Simulation summary

La3Fe2O10 [C2/m] was studied in r²SCAN+U, where its total magnetic moment per atom equals 0.47 μ_B/atom.